Computed values

| formula | space group | method | unit cell volume (Z = 2) [Å³] |
|---|---|---|---|
| In3NSb2 | Immm | rev-vdW-DF2 | 280.7 |